DFT results

compound, symmetry, method, magnitude of the valence-band spin splitting [meV], valence-band spin-splitting constant [eV Å], conduction-electron spin splitting [meV], k-linear conduction-band spin-splitting coefficient [eV Å]
AuAgBaTe₂, Cmme, r2SCAN+SOC, 0.00, 0.00, 0.00, 0.00
Ga₄Te₃, Pnnm, r2SCAN+SOC, 0.00, 0.00, 0.00, 0.00